{"compound": "Zr9S2(101) [I4_1/amd] on CaMg2As2(0001) [P-3m1]", "method": "r²SCAN+rVV10 with HSE06 band edges", "remark": "this method failed a lab check: a barrier's change between two metals on one substrate", "n-type barrier height [eV]": 0.384, "p-type barrier height [eV]": 1.46}
{"compound": "yttrium ruthenium silicide YRu4Si6", "space_group": "I-42m", "system": "uniaxial strain ε = -4.5% along [110]", "method": "DFT-PBEsol", "volume [Å^3/atom]": 15.6}
{"compound": "lithium yttrium bismuth antimonide Li6YBi2Sb", "space_group": "R3m", "method": "HSE06+D3", "volume [Å^3/atom]": 18.6}
{"compound": "Cu3PO4", "space_group": "P-3m1", "method": "DFT (r2SCAN)", "first-neighbor distance r(P–O) [Å]": 1.54, "first-neighbor distance r(Cu–O) [Å]": 1.97}